First-principles data

compound, symmetry, method, result
monoclinic Sb₂OSTe, "C2/m, #12", BEEF-vdW, volume of the conventional unit cell (20 atoms) 545.7 Å³
triclinic Co₆O₁₂H₅, "P1̄, #2", r²SCAN+U, volume of the conventional unit cell 183.8 Å³; number of atoms in the cell 23; volume per atom 7.990 Å³
MnReRh4Al6, I4/mmm, rMS-RPBEl, volume of the conventional unit cell (24 atoms) 324.9 Å³; volume per atom 13.54 Å³
orthorhombic Ti₃BN, "Cmcm, #63", r²SCAN, volume of the conventional unit cell (Z = 4) 231.0 Å³
BaCa2H6, P4/nmm, r²SCAN, volume of the conventional unit cell 268.4 Å³; number of atoms in the cell 18; volume per atom 14.91 Å³
ScCoSn, Imm2, r²SCAN, volume of the conventional unit cell 227.8 Å³; number of atoms in the cell 12; volume per atom 18.98 Å³
MgFeCu2, P1, r²SCAN, volume of the conventional unit cell (Z = 20) 1078 Å³
HfAu5Ag2, Fmmm, SevenNet-l3i5 (machine-learned potential), volume of the conventional unit cell 587.4 Å³; number of atoms in the cell 32; volume per atom 18.36 Å³
hexagonal Zn₂Ti₆C, "P6̄2m, #189", MACE-MPA-0 (machine-learned potential), volume of the conventional unit cell (Z = 1) 132.7 Å³
hexagonal Hf₄C₂TeSe, "P6̄m2, #187", r²SCAN, volume of the conventional unit cell (8 atoms) 133.6 Å³
orthorhombic Pb₂PtNa, "Cmcm, #63", revTPSS, volume of the conventional unit cell 395.2 Å³; number of formula units Z 4
cubic Ti₂SrBaO₆, "Fm3̄m, #225", GGA-PBEsol, volume of the conventional unit cell 494.8 Å³; number of atoms in the cell 40; volume per atom 12.37 Å³
rhombohedral Ag₆Ta₇, "R3̄m, #166", N12, "volume of the conventional unit cell (hexagonal axes, Z = 3) 675.0 Å³; volume per atom 17.31 Å³"
monoclinic PtPdCo₃Fe₂, "Cm, #8", EAM (force field), volume of the conventional unit cell 170.4 Å³; number of formula units Z 2
orthorhombic Y₂ZnO₄, "Cmcm, #63", r²SCAN, volume of the conventional unit cell (Z = 4) 370.8 Å³
tetragonal ThPdTe, "P4/nmm, #129", r²SCAN+rVV10, volume of the conventional unit cell 155.8 Å³; number of formula units Z 2
Zn6PbS6Se, R3m, r²SCAN+rVV10, volume of the conventional unit cell (hexagonal axes) 900.2 Å³; number of formula units Z 3; volume per atom 21.43 Å³
zinc-blende CdSe, "F4̄3m, #216", GGA-PBE, volume of the conventional unit cell 238.6 Å³; number of atoms in the cell 8
WC-type NbN, -, r²SCAN, volume of the conventional unit cell (2 atoms) 21.72 Å³; volume per atom 10.86 Å³
hexagonal VTa₄N₅, "P6̄m2, #187", PET-OMat-S (machine-learned potential), volume of the conventional unit cell 105.3 Å³; number of formula units Z 1; volume per atom 10.54 Å³
rhombohedral Cr₂BaLi₂O₈, "R3̄, #148", r²SCAN, "volume of the conventional unit cell (hexagonal axes, 39 atoms) 484.8 Å³"
cubic AlGaPtRu, "F4̄3m, #216", GGA-PBEsol, volume of the conventional unit cell 218.6 Å³; number of atoms in the cell 16
Na2MnSn, P6/mmm, r²SCAN, volume of the conventional unit cell (4 atoms) 143.0 Å³
cubic PtCoNb₆, "Pm3̄, #200", GGA-PBEsol, volume of the conventional unit cell (Z = 1) 130.9 Å³; volume per atom 16.36 Å³
tetragonal MgLiRb₂Cl₅, "P4/mmm, #123", r²SCAN+rVV10, volume of the conventional unit cell (Z = 1) 236.2 Å³; volume per atom 26.25 Å³
tetragonal WTaSi₂As₂, "P4mm, #99", r²SCAN, volume of the conventional unit cell (Z = 1) 94.27 Å³
orthorhombic CaK₂CsBr₅, "Immm, #71", r²SCAN+rVV10, volume of the conventional unit cell 676.3 Å³; number of formula units Z 2; volume per atom 37.57 Å³
monoclinic Zr₂Hf₂Si₃Ge, "Pm, #6", SevenNet-l3i5 (machine-learned potential), volume of the conventional unit cell 142.9 Å³; number of formula units Z 1
CoNi2Pd, P4/mmm, BEEF-vdW, volume of the conventional unit cell (4 atoms) 49.23 Å³
cubic AgNi₄Se₈, "F4̄3m, #216", GGA-PBEsol, volume of the conventional unit cell 1021 Å³; number of formula units Z 4
trigonal Zn₂Pd₂SrBa, "P3̄m1, #164", WC, volume of the conventional unit cell 145.6 Å³; number of formula units Z 1; volume per atom 24.27 Å³
hexagonal MnCaGe, "P6₃/mmc, #194", r²SCAN, volume of the conventional unit cell (6 atoms) 131.2 Å³